DFT results

| Compound | Symmetry | System | Functional | Remark | Result |
|---|---|---|---|---|---|
| isoferroplatinum (FePt3) | - | +0.8% uniaxial strain along [111] | MACE-MPA-0 (machine-learned potential) | not the ground state | strain energy 0.914 meV atom⁻¹; uniaxial stress σ (positive in tension) 2.438 GPa |
| Mg3CdTe4 | P-43m, cubic | - | r2SCAN+rVV10 and r2SCAN | signs depend on the cell's orientation | piezoelectric stress coefficient e14 0.14 C/m2 |
| Ta4WRu | P4/mmm, tetragonal | - | PET-OMat-S (machine-learned potential) | without LO-TO splitting | highest-frequency Γ mode without LO–TO splitting 196 1/cm |
| Hg7STe6 | I-4m2 | neutral Hg vacancy (site 1 of 4), 28-atom cell | SCAN+rVV10 | doubtful: the moment doesn't fit the electron count, so bands are partly filled on this k-mesh | cell spin magnetic moment 0.590 μB; maximum local spin moment 0.065 μB |